Calculated properties

With DFT-r2SCAN, we obtain for La6MgCo2 [C2/m] an energy above hull of 66 meV/atom, a cohesive energy of 3.87 eV/atom, a states at Fermi level of 0.83 per eV per atom, an unenhanced Sommerfeld coefficient of 17.55 mJ/(mol K²) and a density of 6.20 g/cm³. With DFT-r2SCAN, we obtain for hexagonal As1 Pd6 Sn2 [P6̄2m] an energy above hull of 0.0 meV/atom, a cohesive energy of 4.27 eV/atom, a states at Fermi level of 0.20 per eV per atom, an unenhanced Sommerfeld coefficient of 4.23 mJ/(mol K²), a density of 10.61 g/cm³ and a formation energy with spin-orbit coupling of -0.492 eV/atom. With DFT-r2SCAN, we obtain for tetragonal Fe4 Sc1 Sn6 [I4̄2m] an energy above hull of 180 meV/atom, a cohesive energy of 3.79 eV/atom, a states at Fermi level of 0.40 per eV per atom, an unenhanced Sommerfeld coefficient of 10.4 mJ/(mol K²), a density of 7.39 g/cm³ and a formation energy with spin-orbit coupling of 0.053 eV/atom. With DFT-r2SCAN, we obtain for Y3Se2S [Immm] an energy above hull of 14 meV/atom, a cohesive energy of 5.49 eV/atom, a states at Fermi level of 0.45 per eV per atom, an unenhanced Sommerfeld coefficient of 6.36 mJ/(mol K²) and a density of 5.50 g/cm³. Calculations on trigonal Ir2 Ru1 Sc3 [P3̄m1] with DFT-r2SCAN yield an energy above hull of 0.0 meV/atom, a cohesive energy of 6.42 eV/atom, a states at Fermi level of 0.39 per eV per atom, an unenhanced Sommerfeld coefficient of 5.58 mJ/(mol K²), a density of 10.45 g/cm³ and a formation energy with spin-orbit coupling of -0.972 eV/atom. With DFT-r2SCAN, we obtain for tetragonal Rh1 Si1 Zr4 [P4/mcc] an energy above hull of 43 meV/atom, a cohesive energy of 6.14 eV/atom, a states at Fermi level of 0.89 per eV per atom, an unenhanced Sommerfeld coefficient of 12.60 mJ/(mol K²) and a density of 6.99 g/cm³. Calculations on rhombohedral Ba1 In4 Pt2 Rh1 [R3̄m] with DFT-r2SCAN yield an energy above hull of 91 meV/atom, a cohesive energy of 4.17 eV/atom, a states at Fermi level of 0.48 per eV per atom, an unenhanced Sommerfeld coefficient of 9.04 mJ/(mol K²), a density of 9.78 g/cm³ and a formation energy with spin-orbit coupling of -0.595 eV/atom. Calculations on orthorhombic Co4 Ir5 [Immm] with DFT-r2SCAN yield an energy above hull of 71 meV/atom, a cohesive energy of 5.99 eV/atom, a states at Fermi level of 1.04 per eV per atom, an unenhanced Sommerfeld coefficient of 22.05 mJ/(mol K²), a density of 17.15 g/cm³ and a formation energy with spin-orbit coupling of 0.060 eV/atom. With DFT-r2SCAN, we obtain for Zr5AuBi3 [P63/mcm] an energy above hull of 0.0 meV/atom, a cohesive energy of 4.85 eV/atom, a states at Fermi level of 0.40 per eV per atom, an unenhanced Sommerfeld coefficient of 8.46 mJ/(mol K²), a density of 10.43 g/cm³ and a formation energy with spin-orbit coupling of -0.524 eV/atom. Calculations on tetragonal Co1 Hf3 Rh2 [P4/mmm] with DFT-r2SCAN yield an energy above hull of 36 meV/atom, a cohesive energy of 6.51 eV/atom, a states at Fermi level of 0.60 per eV per atom, an unenhanced Sommerfeld coefficient of 8.46 mJ/(mol K²), a density of 13.16 g/cm³ and a formation energy with spin-orbit coupling of -0.740 eV/atom. With DFT-r2SCAN, we obtain for MgAgGa2 [C2/c] an energy above hull of 93 meV/atom, a cohesive energy of 2.60 eV/atom, a states at Fermi level of 0.30 per eV per atom, an unenhanced Sommerfeld coefficient of 2.80 mJ/(mol K²) and a density of 6.00 g/cm³. Calculations on trigonal As1 Co1 O6 Rh1 [P3̄1c] with r2SCAN+U yield an energy above hull of 78 meV/atom, a states at Fermi level of 0.04 per eV per atom, an unenhanced Sommerfeld coefficient of 0.90 mJ/(mol K²) and a density of 6.00 g/cm³. Calculations on orthorhombic Ca1 Cu2 In5 [Immm] with DFT-r2SCAN yield an energy above hull of 63 meV/atom, a cohesive energy of 2.94 eV/atom, a states at Fermi level of 0.25 per eV per atom, an unenhanced Sommerfeld coefficient of 4.80 mJ/(mol K²) and a density of 6.90 g/cm³. Calculations on monoclinic C3 Ga3 Sc2 V4 [C2/c] with DFT-r2SCAN yield an energy above hull of 0.0 meV/atom, a cohesive energy of 5.53 eV/atom, a states at Fermi level of 0.55 per eV per atom, an unenhanced Sommerfeld coefficient of 15.4 mJ/(mol K²) and a density of 5.74 g/cm³. Calculations on tetragonal Pd9 V1 Y2 [P4/mmm] with DFT-r2SCAN yield an energy above hull of 9 meV/atom, a cohesive energy of 4.82 eV/atom, a states at Fermi level of 0.36 per eV per atom, an unenhanced Sommerfeld coefficient of 10.1 mJ/(mol K²) and a density of 10.09 g/cm³. With DFT-r2SCAN, we obtain for LaScCu2As4 [P4mm] an energy above hull of 35 meV/atom, a cohesive energy of 4.27 eV/atom, a states at Fermi level of 0.23 per eV per atom, an unenhanced Sommerfeld coefficient of 4.40 mJ/(mol K²) and a density of 6.72 g/cm³. With DFT-r2SCAN, we obtain for cubic Cr1 Ga1 Rh1 Ru1 [F4̄3m] an energy above hull of 0.0 meV/atom, a cohesive energy of 4.92 eV/atom, a states at Fermi level of 0.02 per eV per atom, an unenhanced Sommerfeld coefficient of 0.24 mJ/(mol K²) and a density of 10.12 g/cm³. With DFT-r2SCAN, we obtain for tetragonal As1 Ca1 Zr1 [I4/mmm] an energy above hull of 113 meV/atom, a cohesive energy of 4.57 eV/atom, a states at Fermi level of 0.67 per eV per atom, an unenhanced Sommerfeld coefficient of 4.74 mJ/(mol K²) and a density of 4.91 g/cm³. Calculations on monoclinic Ag8 In1 Zn2 [C2/m] with DFT-r2SCAN yield an energy above hull of 13 meV/atom, a cohesive energy of 2.60 eV/atom, a states at Fermi level of 0.25 per eV per atom, an unenhanced Sommerfeld coefficient of 6.6 mJ/(mol K²) and a density of 9.79 g/cm³. Calculations on rhombohedral Cu1 Ni1 Y1 Zn1 [R3m] with DFT-r2SCAN yield an energy above hull of 50 meV/atom, a cohesive energy of 3.84 eV/atom, a states at Fermi level of 0.56 per eV per atom, an unenhanced Sommerfeld coefficient of 5.32 mJ/(mol K²) and a density of 6.81 g/cm³. With DFT-r2SCAN, we obtain for tetragonal Al4 Pt3 Ti1 Y2 [P4̄m2] an energy above hull of 108 meV/atom, a cohesive energy of 5.43 eV/atom, a states at Fermi level of 0.68 per eV per atom, an unenhanced Sommerfeld coefficient of 16.1 mJ/(mol K²), a density of 8.18 g/cm³ and a formation energy with spin-orbit coupling of -0.993 eV/atom. With DFT-r2SCAN, we obtain for monoclinic N1 S1 Sc4 [C2/m] an energy above hull of 85 meV/atom, a cohesive energy of 5.33 eV/atom, a states at Fermi level of 0.35 per eV per atom, an unenhanced Sommerfeld coefficient of 4.98 mJ/(mol K²) and a density of 3.39 g/cm³. With DFT-r2SCAN, we obtain for Mg4ZrPd5 [P4/mmm] an energy above hull of 10 meV/atom, a cohesive energy of 4.00 eV/atom, a states at Fermi level of 0.45 per eV per atom, an unenhanced Sommerfeld coefficient of 10.6 mJ/(mol K²) and a density of 7.38 g/cm³. With DFT-r2SCAN, we obtain for tetragonal Al1 Au1 Ni2 [P4/mmm] an energy above hull of 30 meV/atom, a cohesive energy of 4.44 eV/atom, a states at Fermi level of 0.27 per eV per atom, an unenhanced Sommerfeld coefficient of 2.56 mJ/(mol K²), a density of 11.13 g/cm³ and a formation energy with spin-orbit coupling of -0.379 eV/atom.